Simulation summary

| Crystal | Space group | Method | Remark | Total magnetic moment [μB per formula unit] |
|---|---|---|---|---|
| trigonal Mn2 Mo1 O6 | P-31m, trigonal | PBEsol+U | other calculations of this phase find no net moment | 8.00 |
| trigonal K7 S18 Sc15 | P31m, trigonal | r2SCAN+rVV10 | the magnetic order is undecided | 0.29 |
| orthorhombic Al2 B6 Sc1 | Pbam, orthorhombic | r2SCAN | - | 0.00 |
| rhombohedral Pd1 Y2 Zn16 | R3m, rhombohedral | r2SCAN | - | 0.00 |
| monoclinic VBr2·2H2O | C2/m, monoclinic | r2SCAN+U+rVV10 | - | 0.00 |
| trigonal Hf2 In1 O12 Rb4 Sn1 Ta1 | P3m1, trigonal | r2SCAN | - | 0.00 |
| Cr5B3 | I4/mcm | PBE | - | 0.00 |
| monoclinic Ba6 F25 In4 N1 O1 | Pm, monoclinic | r2SCAN | - | 0.00 |
| Cu6S5 | R-3 | r2SCAN | - | 0.00 |
| trigonal Cd5 I2 Se4 | P-3m1, trigonal | optB86b-vdW | - | 0.00 |
| rhombohedral Cu1 Ge2 O7 P1 | R3, rhombohedral | r2SCAN+rVV10 | - | 0.00 |
| rhombohedral Ca3 Ni13 Sc2 | R-3m, rhombohedral | PBE | another spin order may be lower | 1.91 |
| Pt3AuBi5Te3 | P3m1 | r2SCAN+D4 | - | 0.00 |
| orthorhombic Dy5 Sb2 | Cmcm, orthorhombic | r2SCAN+rVV10 | 4f moments left out | 0.00 |
| TlMoF6 | C2/m | r2SCAN+U | - | 1.00 |
| rhombohedral C2 Mn1 O6 Zn1 | R-3, rhombohedral | r2SCAN | other calculations of this phase find no net moment | 5.0 |
| hexagonal RbAlF4 (rubidium tetrafluoroaluminate) | P-62m, hexagonal | r2SCAN | - | 0.00 |
| cubic GaP (gallium(III) phosphide) | I-43d, cubic | HSE06 | - | 0.00 |
| orthorhombic Ge2 Te4 Zr1 | Cmmm, orthorhombic | r2SCAN+rVV10 | - | 0.00 |
| orthorhombic Cu1 Ge4 V2 | Cmcm, orthorhombic | PBE | - | 0.00 |
| cubic Cs3 Sb1 Se3 | P2_13, cubic | HSEsol | - | 0.00 |
| As3SeS5I | P-1 | r2SCAN+D4 | - | 0.00 |
| hexagonal Ce1 Pd1 Tl1 | P-62m, hexagonal | r2SCAN | - | 0.00 |
| monoclinic Co2 H9 Rb3 | C2/m, monoclinic | r2SCAN | - | 0.00 |
| orthorhombic B8 Be2 Ti5 | Cmmm, orthorhombic | r2SCAN | - | 0.00 |
| rhombohedral O12 Os3 Tl2 U1 | R-3m, rhombohedral | r2SCAN | - | 0.80 |
| orthorhombic N4 Ta2 Th1 | Pmm2, orthorhombic | r2SCAN | - | 0.00 |
| Pb2HfTiO6 | Pc | r2SCAN | - | 0.00 |
| orthorhombic Co2 Ge3 O12 Sb1 | Cmm2, orthorhombic | r2SCAN+U | - | 0.00 |
| orthorhombic Cs2 F6 Po1 | Cmcm, orthorhombic | HSE06 | - | 0.00 |
| AgCdAlTeSe2 | C2221 | r2SCAN | - | 0.00 |
| Cr2Rh3 | I4/mmm | r2SCAN+rVV10 | - | 0.00 |